Calculated properties

DFT (r2SCAN) run on GeW2O6 (space group Pmc21) finished: unit cell volume = 234.2 Å³, number of atoms in the cell = 18, volume per atom = 13.01 Å³